Calculated properties

* cubic PdIrLa$_2$(110) in Fm$\bar{3}$m, 10.1 Å film: PBEsol+DMFT γ 6.612 mJ/(mol K²)
* hexagonal Co$_3$Ir$_3$W$_2$ in P$\bar{6}$m2: PBEsol+DMFT γ 25.272 mJ/(mol K²)
* monoclinic ordered Hf$_{0.5}$Zr$_{0.5}$VS$_2$Se$_2$ in C2/m: PBEsol+DMFT γ 38.652 mJ/(mol K²)
* monoclinic molybdenum(IV) oxybromide (MoOBr2) in C2/m, +3.6% biaxial strain in the (100) plane, other dimensions held: PBEsol+DMFT γ 6.684 mJ/(mol K²)
* D022 vanadium trialuminide (VAl3): PBEsol+DMFT γ 3.160 mJ/(mol K²)
* trigonal Cr$_4$V$_2$C$_3$N$_3$ in P3m1: PBEsol+DMFT γ 12.84 mJ/(mol K²)
* tetragonal NiTa$_4$P in P4/mcc: PBEsol+DMFT γ 10.560 mJ/(mol K²)
* tetragonal CuRu$_3$Cr$_2$ in P4/mmm: PBEsol+DMFT γ 25.002 mJ/(mol K²)